First-principles data

We ran r²SCAN+rVV10 on monoclinic La₂C₂I [No. 15] and found that its total spin moment per formula unit is 0.00 μB. When monoclinic Sn₅Fe₃Y₂ [No. 12] is calculated with DFT-r2SCAN, the total spin moment per formula unit is 0.00 μB. We ran PBEsol+SOC on tetragonal U₂SiGeO₈ [No. 82] (remark: another spin order may be lower) and found that its total spin moment per formula unit is 3.32 μB. We ran DFT-r2SCAN on rhombohedral CuCoY₂O₆ [No. 148] and found that its total spin moment per formula unit is 0.70 μB.